## La4Si2O7S3 (I41/amd), F on S's site, site 4a at 0 0.75 0.12, in the growth that favours it most
r²SCAN with HSE06 band edges results
remark: further charges may be stable
formation energy with Fermi level in mid gap: -0.34 eV

## tetragonal Tb2MgGe2 (terbium magnesium germanide) (P4/mbm), (2 2 1)-oriented surface
PBEsol results
surface energy: 1.41 J/m²